Calculated properties

Y2Pd4AlSn intermetallic (P-3m1, no. 164) was studied in DFT-r2SCAN, where its elastic stiffness constant C11 equals 178 GPa, its elastic stiffness constant C12 equals 103 GPa, its elastic stiffness constant C13 equals 80.7 GPa, its elastic stiffness constant C33 equals 150 GPa, its elastic stiffness constant C44 equals 39.1 GPa and its elastic stiffness constant C14 equals -4.6 GPa.
Within r²SCAN+U, As2CaO8V (C2/m, no. 12) is found to have an elastic stiffness constant C46 of -12.2 GPa.
Within DFT-r2SCAN, Sc8Cu2In intermetallic (C2/m, no. 12) is found to have an elastic stiffness constant C44 of 45.4 GPa, an elastic stiffness constant C55 of 18.6 GPa, an elastic stiffness constant C66 of 49.6 GPa, an elastic stiffness constant C15 of -12.5 GPa, an elastic stiffness constant C25 of -3.8 GPa and an elastic stiffness constant C35 of 10.1 GPa.
Within r²SCAN+rVV10, the barium aluminum antimonide Ba7Al4Sb9 (Pmmn, no. 59) is found to have an elastic stiffness constant C44 of 9.2 GPa, an elastic stiffness constant C55 of 19.4 GPa and an elastic stiffness constant C66 of 23.5 GPa.